Computed values

- Al$_2$GeTe (I-42d): r²SCAN+rVV10 and r²SCAN highest thickness-shear piezoelectric coupling K² 0.8 %, maximum e$_{31}$,f 0.19 C/m², maximum piezoelectric energy-harvesting figure of merit (FOM) 0.3 GPa
- chalcopyrite copper thiogallate: r²SCAN highest thickness-shear piezoelectric coupling K² 0.1 %, maximum e$_{31}$,f 0.09 C/m², maximum piezoelectric energy-harvesting figure of merit (FOM) 0.1 GPa
- PtLaSbO$_6$ (P312): r²SCAN highest thickness-shear piezoelectric coupling K² 2.1 %, maximum e$_{31}$,f 0.58 C/m², maximum piezoelectric energy-harvesting figure of merit (FOM) 2.8 GPa
- chalcopyrite copper indium disulfide: r²SCAN highest thickness-shear piezoelectric coupling K² 1.6 %, maximum e$_{31}$,f 0.31 C/m², maximum piezoelectric energy-harvesting figure of merit (FOM) 0.9 GPa
- zirconium disulphide (ZrS$_2$) (P6$_3$mc): r²SCAN+rVV10 and r²SCAN highest thickness-shear piezoelectric coupling K² 0.2 %, maximum e$_{31}$,f 0.08 C/m², maximum piezoelectric energy-harvesting figure of merit (FOM) 0.05 GPa
- SrGe$_6$N$_8$ (Imm2): r²SCAN highest thickness-shear piezoelectric coupling K² 11.5 %, maximum e$_{31}$,f 1.05 C/m², maximum piezoelectric energy-harvesting figure of merit (FOM) 6.4 GPa
- ZnHgSe$_2$ (Pmn2$_1$): r²SCAN+rVV10 and r²SCAN highest thickness-shear piezoelectric coupling K² 2.3 %, maximum e$_{31}$,f 0.30 C/m², maximum piezoelectric energy-harvesting figure of merit (FOM) 0.68 GPa
- Zn$_5$SeS$_4$ (I-4m2): r²SCAN highest thickness-shear piezoelectric coupling K² 0.3 %, maximum e$_{31}$,f 0.10 C/m², maximum piezoelectric energy-harvesting figure of merit (FOM) 0.1 GPa